DFT results

Cs3O3Sb (P2_13); r2SCAN+rVV10 and r2SCAN; hole Frohlich coupling 6.47; mean longitudinal polar phonon 28 meV
Zn2Si2AsP3 (C2); r2SCAN; hole Frohlich coupling 0.157; hole polaron binding 7.4 meV; mean longitudinal polar phonon 47 meV
Sr2VO3(PO4) (Cm); r2SCAN; hole Frohlich coupling 8.85; mean longitudinal polar phonon 53 meV
Ca5S6Sn (C2/m); r2SCAN; hole Frohlich coupling 4.35; hole polaron binding 161 meV; mean longitudinal polar phonon 35 meV
(UO2)2(C2O4)(OH)2·2H2O (P-1); r2SCAN+rVV10 and r2SCAN; hole Frohlich coupling 5.46; hole polaron binding 364 meV; mean longitudinal polar phonon 61 meV
Ba6N2Te3 (R-3c); r2SCAN+rVV10 and r2SCAN; hole Frohlich coupling 2.42; hole polaron binding 72 meV; hole polaron mass 1.9 m_e; mean longitudinal polar phonon 29 meV
Rb2MgH4 (Pnma); r2SCAN; hole Frohlich coupling 7.85; mean longitudinal polar phonon 54 meV
As2Cs2Sn (Ibam); r2SCAN+rVV10 and r2SCAN; hole Frohlich coupling 2.37; hole polaron binding 35 meV; hole polaron mass 1.5 m_e; mean longitudinal polar phonon 14 meV
S4TaTl3 (I-43m); r2SCAN+rVV10 and r2SCAN; hole Frohlich coupling 3.00; hole polaron binding 55 meV; hole polaron mass 2.2 m_e; mean longitudinal polar phonon 18 meV